DFT results

We ran r2SCAN meta-GGA on the (0001) facet of dysprosium zirconium boride DyZrB₄ (space group P6/mmm) and found that its surface energy is 2.89 J m-2.

When the scandium platinum selenide Sc₆PtSe₂ (space group P-62m) is calculated with r2SCAN meta-GGA, the total spin magnetic moment with spin-orbit coupling is 0.75 μB per formula unit.

We ran r2SCAN meta-GGA on the (130) facet of molybdenum manganese boride MoMn₂B₄ (space group Immm) and found that its surface energy is 2.35 J m-2.

We ran LAK on the iridium platinum palladium germanide IrPtPd₂Ge₄ (space group Pm) and found that its electronic DOS in a window of about ±0.4 eV centered on the Fermi energy is 0.265 states/eV per atom.

When the (111) surface of L12 TiPt3 (space group Pm-3m) is calculated with the study of adsorption in the RPA (on RPBE's orbitals and structures), the RPA energy of atop CO relative to its most stable non-atop site is -0.03 eV and the RPA energy of H at the top site relative to its most stable non-top site is 0.17 eV.

When strontium selenite (SrSeO₃) (space group Pnma) is calculated with r2SCAN meta-GGA, the B/G ratio is 1.94, the compressional wave velocity is 4.51 km/s, the transverse wave speed c_T is 2.49 km/s, the average sound velocity is 2.78 km/s, the Debye characteristic temperature is 333 K and the minimum lattice thermal conductivity is 0.86 W m-1 K-1.

We ran r2SCAN+U on Ba2MnTaO6 (space group C2/c) and found that its m*_DOS (electrons) is 3.6 m0, its effective density of states in the conduction band at 300 K is 1.7e+20 per cm³, its energy separation to the next conduction band of the same spin is 0.41 eV, its hole effective mass m_p* is 1.2 m0, its hole density-of-states effective mass is 1.3 m0 and its N_v at 300 K is 3.9e+19 per cm³.

When RbAtBr₂ (space group R-3m) is calculated with r2SCAN+rVV10, the bromine electric field gradient (V_zz) is 39.6 ×10²¹ V/m², the η_Q(Br) is 0.00, the Br quadrupolar coupling magnitude is 296 MHz and the Br NQR frequency ν_NQR (highest line) is 148 MHz.

We ran r2SCAN meta-GGA on the barium copper sulfide BaCu₃S₃ (space group Pm-3n) and found that its Ba 5d projected DOS at the Fermi level (states/eV per Ba atom) is 0.015, its Cu 3d projected DOS at the Fermi level (states/eV per Cu atom) is 0.27 and its S 3p projected DOS at the Fermi level (states/eV per S atom) is 0.38.

When NaLiRuNbO₆ (space group Pc) is calculated with r2SCAN meta-GGA, the enthalpy of formation is -2.06 eV atom⁻¹.

We ran HSE06 + spin-orbit coupling on Y2Se3 (space group Fddd) and found that its thermopower S (undoped, a direction, 900 K) is -414 μV/K, its Seebeck coefficient S_b of the undoped material at 900 K is -410 μV/K and its Seebeck tensor component S_cc at 900 K without doping is -345 μV/K.

When the sodium lithium tantalum oxide Na₂Li₂TaO₄ (space group C2/m) is calculated with DFT-LDA, the computed band gap is 0.00 eV.